{"compound": "tetragonal CuIn4", "space_group": "#139", "method": "r2SCAN", "volume of the unit cell [Å³]": 237.5, "number of formula units Z": 2}